amorphous Mg36Al35Hf29 oxide was studied in r2SCAN+rVV10 (remark: a learned potential made the glass), where its constant-volume specific heat (harmonic approximation, 500 K) equals 0.572 J/(g K) and its constant-volume specific heat (harmonic approximation, 600 K) equals 0.595 J/(g K).

amorphous Ni81Zr19 was studied in DFT (r2SCAN) (remark: a learned potential made the glass), where its constant-volume specific heat (harmonic approximation, 500 K) equals 0.375 J/(g K) and its constant-volume specific heat (harmonic approximation, 600 K) equals 0.378 J/(g K).

Within r2SCAN+rVV10, a-Zn₀.₇₄Hf₀.₁₅Sn₀.₁₁O₁.₂₆ (remark: a learned potential made the glass) is found to have a constant-volume specific heat (harmonic approximation, 500 K) of 0.474 J/(g K) and a constant-volume specific heat (harmonic approximation, 600 K) of 0.487 J/(g K).

amorphous Ni57W43 was studied in DFT (r2SCAN) (remark: a learned potential made the glass; some cells are partly ordered), where its constant-volume specific heat (harmonic approximation, 500 K) equals 0.216 J/(g K) and its constant-volume specific heat (harmonic approximation, 600 K) equals 0.218 J/(g K).

Fe₀.₇₂Hf₀.₁₂B₀.₁₆ metallic glass was studied in DFT (r2SCAN) (remark: a learned potential made the glass), where its constant-volume specific heat (harmonic approximation, 500 K) equals 0.375 J/(g K) and its constant-volume specific heat (harmonic approximation, 600 K) equals 0.380 J/(g K).

Ni–Pd metallic glass (70 at.% Ni and 30 at.% Pd) was studied in DFT (r2SCAN) (remark: a learned potential made the glass; some cells are partly ordered), where its constant-volume specific heat (harmonic approximation, 500 K) equals 0.333 J/(g K) and its constant-volume specific heat (harmonic approximation, 600 K) equals 0.336 J/(g K).

Within r2SCAN+rVV10, amorphous Si75Zr25 oxynitride with 14% N (remark: a learned potential made the glass) is found to have a constant-volume specific heat (harmonic approximation, 100 K) of 0.219 J/(g K), a constant-volume specific heat (harmonic approximation, 150 K) of 0.346 J/(g K), a constant-volume specific heat (harmonic approximation, 200 K) of 0.452 J/(g K), a constant-volume specific heat (harmonic approximation, 250 K) of 0.539 J/(g K), a constant-volume specific heat (harmonic approximation, 300 K) of 0.611 J/(g K) and a constant-volume specific heat (harmonic approximation, 400 K) of 0.717 J/(g K).

amorphous Ta40Ba31Ti17Ge12 oxide was studied in r2SCAN+rVV10 (remark: a learned potential made the glass), where its constant-volume specific heat (harmonic approximation, 500 K) equals 0.396 J/(g K) and its constant-volume specific heat (harmonic approximation, 600 K) equals 0.409 J/(g K).